C₉H₁₀O₄ (P1̄) / r²SCAN+rVV10 / elastic constant (C44) 6.4 GPa / elastic constant (C55) 13.5 GPa / elastic constant (C66) 11.5 GPa / elastic constant (C14) 0.1 GPa / elastic constant (C15) 14.9 GPa / elastic constant (C16) 4.0 GPa
UNiSb₂ (uranium nickel antimonide) (P4/nmm) / DFT-r2SCAN / states at the Fermi level per eV per atom of its element (U 6d) 0.45 / states at the Fermi level per eV per atom of its element (U 5f) 0.87 / states at the Fermi level per eV per atom of its element (Ni 3d) 0.63 / states at the Fermi level per eV per atom of its element (Sb 5s) 0.021 / states at the Fermi level per eV per atom of its element (Sb 5p) 0.29
intermetallic Dy₄Ni₁₀Ga₂₁ (C2/m) / DFT-r2SCAN / resistivity times mean free path along worst axis 71.4 ×10⁻¹⁶ Ω m²
VSe (vanadium selenide) (P6₃/mmc), -2.4% biaxial strain in the (0001) plane / MACE-MPA-0 (machine-learned potential) (remark: not the ground state) / energy relative to the unstrained cell 5.538 meV/atom / mean in-plane stress, positive in tension -2.022 GPa